Computed values

Calculations on HoNiBi [F-43m] with HSE06 yield a thermopower S (undoped, T = 300 K) of 156 μV/K, a thermopower S (undoped, T = 600 K) of 68 μV/K and a thermopower S (undoped, T = 900 K) of 37 μV/K.
Calculations on tetragonal Hf1 N2 Zn1 [I-42d, #122] with r2SCAN (remark: signs depend on the cell's orientation) yield an ionic contribution to the Pockels coefficient r<sub>63</sub> of -0.96 pm/V and an ionic contribution to the Pockels coefficient r<sub>41</sub> of -0.76 pm/V.
Calculations on the ferroelectric orthorhombic ZrO<sub>2</sub>(110)/Ba<sub>3</sub>SiO<sub>5</sub>(112) heterointerface, coincidence cell 2 with r²SCAN+rVV10 with HSE06 band edges yield a valence band step from Ba<sub>3</sub>SiO<sub>5</sub> to ZrO<sub>2</sub> of -2.33 eV and a conduction band step from Ba<sub>3</sub>SiO<sub>5</sub> to ZrO<sub>2</sub> of -1.77 eV.
With r2SCAN, we obtain for a random alloy of ZnSi<sub>x</sub>Ge<sub>1−x</sub>N<sub>2</sub> (x = 0.625) [Pna2<sub>1</sub>, #33] an average volume per atom of 10.7 Å³/atom.
Calculations on LaAuSn2 [Immm] with r2SCAN yield an interband contribution to ε<sub>2</sub> at 0.5 eV of 75, an interband contribution to ε<sub>2</sub> at 0.75 eV of 48, an interband contribution to ε<sub>2</sub> at 1 eV of 38, an interband contribution to ε<sub>2</sub> at 1.25 eV of 29, an interband contribution to ε<sub>2</sub> at 1.5 eV of 22 and an interband contribution to ε<sub>2</sub> at 2 eV of 20.
Calculations on tetragonal Cd1 Li2 O4 Si1 [I-42m, #121] with r2SCAN yield a ρ of 4.23 g cm⁻³ and a crystal binding energy relative to isolated atoms of 4.91 eV/atom.
With r²SCAN and r²SCAN+rVV10, we obtain for rhombohedral Hf1 I1 N1 [R-3m, #166] a static dielectric constant of 11.0.
With r2SCAN, we obtain for PaPdP2 [I4/mmm] a shortest Pd–P bond length of 2.57 Å, a closest P–P contact distance of 2.76 Å and a shortest Pa–P bond length of 2.84 Å.
With r²SCAN+rVV10 with HSE06 band edges, we obtain for vanadium incorporated on the Mg sublattice in orthorhombic Ba2 Bi2 Mg1 [Cmc2<sub>1</sub>, #36] a zero-phonon energy for electron capture at a centre of charge +1 of 0.77 eV, a relaxation energy E<sub>rel</sub> (electron capture, initial charge +1) of 0.22 eV, an average phonon energy for electron capture in charge state +1 of 13 meV, a Huang–Rhys factor S (lower bound, electron capture, q = +1) of 16.4, a configuration-coordinate crossing-point barrier for electron capture by the +1 charge state of 0.35 eV and a PL band maximum ħω_max for radiative capture of a CBM electron in charge state +1 of 0.55 eV.
Calculations on trigonal Br8 Ca1 Mn2 Rb1 [P-3, #147] with r²SCAN+U+rVV10 yield a net spin moment of 0.75 μB/atom.
With r2SCAN, we obtain for rhombohedral Mg1 Pd4 Sc2 Sn1 [R-3m, #166] an unscreened Drude plasma energy of 4.35 eV, a minimum unscreened ħω_p over polarizations of 3.73 eV, a lowest plasmon energy of 12.00 eV, a Q<sub>LSP</sub> (−ε′/ε″) at 633 nm of 0.52, a total solar absorptance of an opaque surface of 40 % and a visible light transmission (VLT) through a 10 nm film of 50 %.
With HSE06, we obtain for a H interstitial defect in cotunnite-type BaF<sub>2</sub> a transition level (+1/-1) above E<sub>v</sub> of 5.97 eV and a transition level (+1/-1) below E<sub>c</sub> of 3.15 eV.
Calculations on orthorhombic Nb5 Ni1 [Cmmm, #65] with r2SCAN yield a computed bandgap energy of 0.00 eV.
Calculations on monoclinic C<sub>15</sub>H<sub>12</sub>N<sub>2</sub>O [P2<sub>1</sub>, #4] with r²SCAN+rVV10 yield a ⟨q<sub>Bader</sub>⟩(C) of 0.19 e, a ⟨q<sub>Bader</sub>⟩(H) of 0.08 e, a ⟨q<sub>Bader</sub>⟩(O) of -1.20 e and a ⟨q<sub>Bader</sub>⟩(N) of -1.30 e.
With LDA, we obtain for tetragonal Al1 Na1 Si1 [P4/nmm, #129] an electronic DOS in a window of about ±0.2 eV centered on the Fermi energy of 0.163 states/eV per atom.
Calculations on AlSb3Se6 [P21/m] with r²SCAN+rVV10 yield a shortest Al–Se bond length of 2.45 Å and a shortest Sb–Se bond length of 2.63 Å.
With r²SCAN with spin–orbit coupling, we obtain for electrons in orthorhombic ordered Mg<sub>0.75</sub>Hg<sub>0.25</sub>O [Cmmm, #65] a (PF/τ)_max (300 K) of 2.1 ×10¹⁰ W/(m K² s), a (PF/τ)_max (600 K) of 5.8 ×10¹⁰ W/(m K² s) and a (PF/τ)_max (900 K) of 10 ×10¹⁰ W/(m K² s).
Calculations on Sr6Ca12Mg [R-3] with r2SCAN yield an electronic density of states at the Fermi level N(E<sub>F</sub>) of 1.29 per eV per atom.
With r2SCAN, we obtain for monoclinic Ba4 F2 O3 [C2/m, #12] a Ba RMS displacement per axis at 298 K of 0.107 Å, an O RMS displacement per axis at 298 K of 0.117 Å and a F RMS displacement per axis at 298 K of 0.127 Å.
With r2SCAN, we obtain for trigonal O6 Sn1 Te1 Zn1 [P321, #150] (300 K) a phonon thermal conductivity (κ<sub>ph</sub>) of 5.5 W m-1 K-1, an isotopically pure κ<sub>ph</sub> of 5.6 W m-1 K-1, a κ<sub>L</sub> at 100 nm grain size of 3.4 W m-1 K-1, a thermal diffusivity of the lattice of 2.1 mm²/s, a heat capacity at constant volume (C<sub>v</sub>) of 2.64 MJ/(m³ K) and a heat-capacity-weighted mean anharmonic linewidth relative to frequency (%) of 1.5.
Calculations on AlP [P42/mnm] (-3% biaxial strain in the (100) plane) with LDA yield an average volume per atom of 20.3 Å³/atom.
Calculations on monoclinic Ge1 S4 Tl2 U1 [P2/m, #10] with r²SCAN+rVV10 yield a net spin moment of 0.00 μB/atom.
Calculations on trigonal F6 Rh1 Tl2 [P-3m1, #164] with r2SCAN yield an E<sub>hull</sub> of 10 meV/atom, a crystal binding energy relative to isolated atoms of 3.58 eV/atom, a ρ of 7.18 g cm⁻³ and a ΔH<sub>f</sub> (incl. SOC) of -1.883 eV/atom.
With r2SCAN, we obtain for monoclinic Gd2 O5 Ti1 [P2<sub>1</sub>/c, #14] an EFG V<sub>zz</sub> (Ti) of 7.72 ×10²¹ V/m², a η of the EFG at Ti of 0.97, an abs(C<sub>Q</sub>) for Ti of 46.1 MHz and a maximum titanium nuclear quadrupole resonance (NQR) frequency of 8.88 MHz.